First-principles data

With DFT-HSE06, we obtain for CsNbO6W (No. 9) a formation energy of -2.46 eV/atom.

Calculations on RbFeF3 (P4/mmm) with DFT-r2SCAN yield a formation energy of -2.67 eV/atom.

Calculations on Ti3Co5Al3 (Imm2) with DFT-PBE yield a formation energy of -0.56 eV/atom.

With DFT-r2SCAN, we obtain for MoP3TaW (No. 174) a formation energy of -0.72 eV/atom.

With r²SCAN+rVV10, we obtain for ClPZn2 (No. 33) a formation energy of -0.67 eV/atom.

Calculations on BrRhTe (No. 156) with DFT-PBE yield a formation energy of -0.43 eV/atom.

Calculations on α-Cl3Mo (No. 12) with HSE06+D3 yield a formation energy of -1.14 eV/atom. Measurements on Cl3Mo (C2/m) find a formation enthalpy of -403.3 kJ/mol (α, 298.15 K).

With DFT-r2SCAN, we obtain for tetragonal OPd (no spin) a formation energy of -0.59 eV/atom. Measurements on OPd (tetragonal, P42/mmc) find a formation enthalpy of -115.5 kJ/mol (298 K).